In(OH)3 (No. 161), compare: structure by PBE against the same structure -> ΔE_PBE relative to the trial's reported lower-energy structure 49 meV/atom